Calculations on SrZnPF (space group P4/nmm) with r2SCAN+rVV10 yield a unit cell volume of 143.0 Å³, a number of atoms in the cell of 8 and a volume per atom of 17.88 Å³.
Calculations on NiAuAgSn2 (space group No. 156) with PBEsol yield a unit cell volume of 94.62 Å³, a number of formula units Z of 1 and a volume per atom of 18.93 Å³.
With r2SCAN, we obtain for Ba2Mo15Se19 (space group No. 167) a unit cell volume (hexagonal axes) of 4944 Å³ and a number of formula units Z of 6.
With r2SCANh, we obtain for Ba2LuSbO6 (space group No. 225) a unit cell volume (40 atoms) of 581.6 Å³ and a volume per atom of 14.54 Å³.